Computed values

With r2SCAN, we obtain for YbAlPO in No. 26 an EFG Vzz (O) of 3.90 ×10²¹ V/m², an EFG asymmetry parameter η at the O site of 0.70, an O quadrupolar coupling constant CQ (absolute value) of 2.41 MHz and a position of the highest-frequency peak in the oxygen NQR spectrum of 0.670 MHz. With r²SCAN+U, we obtain for cerium sesquioxide in No. 206 an EFG Vzz (O) of -0.93 ×10²¹ V/m², an EFG asymmetry parameter η at the O site of 0.97, an O quadrupolar coupling constant CQ (absolute value) of 0.577 MHz and a position of the highest-frequency peak in the oxygen NQR spectrum of 0.153 MHz. With r²SCAN+rVV10, we obtain for RbCd3Cl7 in C2/m an EFG Vzz (Rb) of -3.85 ×10²¹ V/m², an EFG asymmetry parameter η at the Rb site of 0.86, a Rb quadrupolar coupling constant CQ (absolute value) of 12.4 MHz and a position of the highest-frequency peak in the rubidium NQR spectrum of 6.94 MHz. With r2SCAN, we obtain for AgBiOSe in Pca21 an EFG Vzz (O) of -1.35 ×10²¹ V/m², an EFG asymmetry parameter η at the O site of 0.53, an O quadrupolar coupling constant CQ (absolute value) of 0.835 MHz, a position of the highest-frequency peak in the oxygen NQR spectrum of 0.239 MHz, an EFG Vzz (Se) of 12.4 ×10²¹ V/m² and an EFG asymmetry parameter η at the Se site of 0.30.